Formula & Symmetry & Method & Electron λ$_{mfp}$(300 K) [nm] \\
\hline
Pt4Zn3Ge5 & P-43m & phonons alone in PBEsol, at 300 K & 4.7 \\